{"compound": "ScVF6", "space_group": "Fm-3m", "method": "r2SCAN+U", "total spin moment per formula unit [μB]": 0.00}